First-principles data

Q: What does PBEsol on HSE06 bands + spin-orbit coupling give for holes in chalcopyrite CuBSe2?
A: The carrier drift mobility (300 K) is 790 cm²/(V s), the density-of-states-weighted mobility at 300 K is 340 cm²/(V s), the diffusion constant at 300 K is 20 cm²/s, the transport relaxation time τ at 300 K is 220 fs, the percent of resistivity from LA and TA phonons (rounded to the nearest 5%) is 10 and the 300 K effective mass for conductivity calculations is 0.48 mₑ.

Q: What does PBEsol on HSE06 bands give for electrons in wurtzite CdS (space group P63mc)?
A: The drift mobility μa along a at T = 300 K is 420 cm²/(V s) and the μ_drift (∥ c, 300 K) is 420 cm²/(V s).